Crystal, Symmetry, Case, Functional, Remark, Valence band maximum below the vacuum level [eV]
Sm6SbO12(21-31), R-3, -, r²SCAN, 4f levels left out, 5.68
HgCd2S3, Cc, "(13-3) surface, ending in HgCd2S3 over HgCd2S3, from the bulk band edges", HSE, -, 6.48